Simulation summary

Formula & Space group & Method & Result \\
\hline
Sc2Tc3Fe & P63/mmc & r²SCAN & unit cell volume 195.6 Å³; number of formula units Z 2 \\
tetragonal Mo$_2$TcAl$_2$Si$_4$ & I4/mmm, #139 & GGA-PBEsol & unit cell volume (Z = 2) 243.9 Å³ \\
trigonal Ba$_4$Sr$_2$Ir$_3$Ta$_3$O$_{18}$ & P$\bar{3}$m1, #164 & r²SCAN & unit cell volume 394.5 Å³; number of atoms in the cell 30 \\
orthorhombic Ag$_5$Ta$_3$F$_{20}$ & Cmm2, #35 & HSE & unit cell volume 894.9 Å³; number of atoms in the cell 56; volume per atom 15.98 Å³ \\
cubic BeZn$_3$Se$_4$ & P$\bar{4}$3m, #215 & MS-B86bl & unit cell volume 172.8 Å³; number of atoms in the cell 8 \\
tetragonal Al$_3$NTe$_3$ & P4/m, #83 & r2SCAN+rVV10 & unit cell volume 881.4 Å³; number of atoms in the cell 28 \\
hexagonal La$_{12}$PdAuIn$_4$ & P$\bar{6}$2m, #189 & PET-OMat-S (machine-learned potential) & unit cell volume 580.7 Å³; number of atoms in the cell 18 \\
Li2GaAlO4 & C2/m & GGA-PBEsol & unit cell volume 135.4 Å³; number of formula units Z 2 \\